Compound & Symmetry & Case & Functional & Remark & Result \\
\hline
AuLaO & P4/nmm & - & r2SCAN+SOC & The undoped crystal's own electrons and holes change the coefficient by 10 μV/K or more up to 10¹⁹ per cm³ at 600 K and up to 10²⁰ at 900 K, and the second set's often at heavier doping and lower temperature too. Those values, of which some even have their sign reversed, hang on the gap, and on giving electrons and holes the same relaxation time. r2SCAN usually makes a gap too narrow. HSE06 gives these bands a gap of 0.34 eV & undoped Seebeck coefficient with scattering by density of states (300 K) -207 μV/K; undoped Seebeck coefficient with scattering by density of states (600 K) -242 μV/K; undoped Seebeck coefficient with scattering by density of states (900 K) -240 μV/K \\
Au₂LaZn₅ & Immm & - & DFT-r2SCAN & - & electrons per atom (filled shells, Zn 3d) 10; band centre from the Fermi level (filled shells, Zn 3d) -7.48 eV \\
C₆N₆O₃ & P2₁ & - & r2SCAN+D4 & - & bulk modulus 9 GPa \\
Al₄FeSc & Pmma & - & DFT-r2SCAN & - & nearest neighbours (Fe–Al) 2.30 Å; nearest neighbours (Sc–Fe) 2.71 Å \\
La–Lu–Al–Hf–O glass (12.4 at.% La, 11.6 at.% Lu, 7.7 at.% Al, 6.9 at.% Hf and 61.4 at.% O) & - & - & r2SCAN+rVV10 & a learned potential made the glass; this method failed its lab check; its conductivities tend to be low & Allen-Feldman thermal conductivity (100 K) 0.383 W/(m K); Allen-Feldman thermal conductivity (150 K) 0.517 W/(m K); Allen-Feldman thermal conductivity (200 K) 0.613 W/(m K); Allen-Feldman thermal conductivity (250 K) 0.681 W/(m K); Allen-Feldman thermal conductivity (400 K) 0.784 W/(m K); Allen-Feldman thermal conductivity (500 K) 0.815 W/(m K) \\
MgMn5O7F & R3m & - & r2SCAN+U & - & energy above hull 53 meV/atom; density 4.46 g/cm³ \\
RhCu2Al3 & Cmmm & - & DFT-PBEsol & - & transverse speed of sound in a polycrystal 3.304 km/s; elastic Debye temperature 467.6 K \\
BiO₉P₃ & P2₁/c & - & DFT-r2SCAN & - & highest polar longitudinal frequency 1322 cm-1 \\
Bi₂OSr₄ & I4/mmm & V_{Bi}, defect formation energy minimized over growth conditions & r2SCAN+rVV10 with HSE06 band edges & By its imaginary polar vibration the perfect crystal would distort at 0 K, and these numbers are for the undistorted form & formation energy with Fermi level in mid gap 0.31 eV \\
C₄MoV₃ & P4/mmm & - & HSEsol & doubtful & elastic constant C33 789.9 GPa \\
Co₃PtSc₂ & R3̄m & - & DFT-r2SCAN & - & states at the Fermi level 0.45 per eV per atom \\
GdNb2O6 & P-1 & - & DFT-r2SCAN & - & mean Bader basin volume (Gd) 14.8 Å³; mean Bader basin volume (Nb) 10.2 Å³; mean Bader basin volume (O) 14.8 Å³ \\
La2Rh4Sb3 & Cmce & - & DFT-r2SCAN & - & interband ε2 (0.5 eV) 56; interband ε2 (0.75 eV) 37; interband ε2 (1 eV) 29; interband ε2 (1.25 eV) 28; interband ε2 (1.5 eV) 22; interband ε2 (2 eV) 18 \\
AlCMn₂ & P6₃/mmc & - & r2SCAN+SOC & - & magnetic anisotropy constant -0.66 MJ/m³; magnetic anisotropy energy -0.093 meV per magnetic atom \\
TaB₂(101̄1) deposited on rhombohedral CuAlO₂(011̄2) & - & - & r2SCAN+rVV10 & this method failed a lab check: work of separation & work of separation 1.00 J/m² \\
AsP₃Si₂Zn₂ & C2 & C_{As}, defect formation energy minimized over growth conditions & r2SCAN with HSE06 band edges & - & formation energy with Fermi level at valence band top (charge +1) 2.69 eV; formation energy with Fermi level at valence band top (charge 0) 2.60 eV; formation energy with Fermi level at valence band top (charge -1) 2.63 eV \\
AgAlHg₂Te₄ & I4̄2m & Ni_{Al}, defect formation energy minimized over growth conditions & r2SCAN+rVV10 with HSE06 band edges & - & formation energy with Fermi level in mid gap 0.90 eV \\
AuIn₂Pt & P3̄m1 & - & DFT-PBEsol & - & resistivity times mean free path, ρλ (in the basal plane) 8.516 10⁻¹⁶ Ω m²; Poisson's ratio (Hill average) 0.399 \\
C₄CrMo₂W & Cm & - & DFT-PBEsol & - & density of states within about 0.4 eV of the Fermi level 0.255 states/eV per atom; energy relative to the Amm2 order -1.882 meV/atom \\
(110) tetragonal S₂Si surface & I4̄2d & - & DFT-r2SCAN & - & surface ionization energy 7.03 eV \\
BTaO4 & I41/amd & - & DSH & - & theoretical smallest direct gap 6.018 eV \\
IrNa₄O₄ & I4/m & T = 300 K & DFT-r2SCAN & - & frequency below which heat is carried (50%) 62 cm-1; frequency below which heat is carried (90%) 183 cm-1 \\
HgSnTe₄Tl₂ & I4̄2m & - & r2SCAN+rVV10 & - & bulk modulus 27 GPa \\
GaGe₂P & I4̄2d & - & DFT-r2SCAN & - & density 4.70 g/cm³; energy above competing phases 186 meV/atom; cohesive energy 3.57 eV/atom \\